DFT results

crystal & space group & theory & result \\
\hline
C15 V2Ta & - & SCAN & elastic stiffness constant C33 256 GPa; elastic stiffness constant C44 25.7 GPa; elastic stiffness constant C66 25.7 GPa \\
Ti2Co3Zn & R-3m & BEEF-vdW & elastic stiffness constant C33 291.0 GPa; elastic stiffness constant C44 66.15 GPa; VRH Poisson's ratio 0.301; aggregate compressional wave velocity VP 6.210 km/s; S-wave velocity of the polycrystalline material 3.314 km/s; Debye temperature from elastic wave velocities 469.8 K \\
AlGa4BAs6 & P3m1 & r2SCAN & elastic stiffness constant C33 175.0 GPa; elastic stiffness constant C44 45.14 GPa; VRH Poisson's ratio 0.240; theoretical Vickers hardness (Hv, empirical model) 7.469 GPa; aggregate compressional wave velocity VP 5.390 km/s; S-wave velocity of the polycrystalline material 3.153 km/s \\
Fe4PrP12 & Im-3 & vdW-DF2 & elastic stiffness constant C33 245 GPa; elastic stiffness constant C44 95.3 GPa; elastic stiffness constant C66 95.3 GPa \\